Simulation summary

Crystal, Space group, Functional, Largest lasting moment of a d shell in the paramagnet [μB], Largest instantaneous moment of a d shell [μB]
Mn₂Fe₃Co₂Ni₃, P4/mmm, PBEsol+DMFT, 1.982, 2.458